DFT results

We ran r²SCAN on Rh8 Sb1 Te2 (Immm) and found that its formation energy is -0.15 eV/atom. When NaZnPO4 (I-4) is calculated with r²SCAN, the formation energy is -2.27 eV/atom. When Bi2 Cl8 Hg3 S2 (C2/m) is calculated with DFT-LDA, the formation energy is -0.88 eV/atom. When La4 P1 Pt1 S2 (P2/m) is calculated with HSE, the formation energy is -1.90 eV/atom. We ran r2SCAN+rVV10 on C9H5CrNO4 (P21/c) and found that its formation energy is -0.34 eV/atom. When Hf2Ta2Al3 (P6/mmm) is calculated with r²SCAN, the formation energy is -0.41 eV/atom. We ran GGA-PBEsol on O6 S1 Sn1 Sr1 (P312) and found that its formation energy is -1.72 eV/atom. When F6 In1 Nb1 (R-3m) is calculated with r²SCAN, the formation energy is -3.02 eV/atom. When Ba1 Sr1 Te4 Tl4 (P2/m) is calculated with N12 (remark: doubtful: it includes the strain energy of another functional's geometry), the formation energy is -0.75 eV/atom. We ran r²SCAN on Be2B6O11 (P-1) and found that its formation energy is -2.63 eV/atom. When As1 P2 Rb1 Zn4 (P4/mmm) is calculated with r²SCAN, the formation energy is -0.39 eV/atom. When O1 V3 Zr3 (Fd-3m) is calculated with r²SCAN, the formation energy is -0.86 eV/atom. When Cr1 O6 Ru1 Tl1 (P312) is calculated with r²SCAN, the formation energy is -1.33 eV/atom. When Co1 Fe1 Se3 (Cmc21) is calculated with r²SCAN, the formation energy is -0.23 eV/atom. We ran r²SCAN on HfMnAl (Imma) and found that its formation energy is -0.39 eV/atom. When Cd1 Ga2 S4 (C2) is calculated with HSEsol, the formation energy is -0.80 eV/atom.